Q: What does DFT (r2SCAN) give for FrNa2AsO4 (I-42m)?
A: The conduction-band effective mass is 0.38 m0.

Task: estimate the r2SCAN+rVV10 result for Cs3Ho2YS6 (C2/m).
Answer: conduction-band effective mass 0.47 m0

Task: estimate the r2SCAN+rVV10 result for C18H12N6NiS4 (P-1).
Answer: conduction-band effective mass 8.90 m0

Task: estimate the r2SCAN+rVV10 result for Ba3CuU2S9 (Cm).
Answer: conduction-band effective mass 4.40 m0

Q: What does DFT (r2SCAN) give for Na2ScPuS4 (P2/m)?
A: The conduction-band effective mass is 9.00 m0.

Q: What does DFT-PBEsol give for Ca3ZrTi2O9 (P-3m1)?
A: The conduction-band effective mass is 0.60 m0.

Task: estimate the DFT (r2SCAN) result for Ac2PaPuN6 (P21/c).
Answer: conduction-band effective mass 4.20 m0

Task: estimate the DFT (r2SCAN) result for Au2Al2SeS3 (P1).
Answer: conduction-band effective mass 0.31 m0

Task: estimate the r2SCAN+rVV10 result for K2LaP2S7 (P21/c).
Answer: conduction-band effective mass 1.40 m0

Q: What does DFT-PBEsol give for Pb3HgSn2S6 (C2/m) (remark: doubtful: the gap is so narrow that the bands may be inverted)?
A: The conduction-band effective mass is 0.13 m0.

Q: What does r2SCAN+rVV10 give for BiCuSe2 (Pnma)?
A: The conduction-band effective mass is 0.46 m0.

Task: estimate the DFT (LDA) result for Cs2RuO2Cl4 (I4/mmm).
Answer: conduction-band effective mass 6.22 m0